First-principles data

TiMo3 [P2/m] was studied in r2SCAN, where its unit cell volume (Z = 1) equals 62.48 Å³.
PtCu2 intermetallic [C2/m, #12] was studied in SevenNet-0 (machine-learned potential), where its volume of the conventional unit cell (Z = 4) equals 158.4 Å³.
ordered CdGe0.5Si0.5As2 [I-4, #82] was studied in r2SCAN, where its unit-cell volume (16 atoms) equals 393.6 Å³.
Sr4ZnO5 (strontium zinc oxide) [I4, #79] was studied in HSE06, where its volume of the unit cell equals 318.7 Å³ and its number of atoms in the cell equals 20.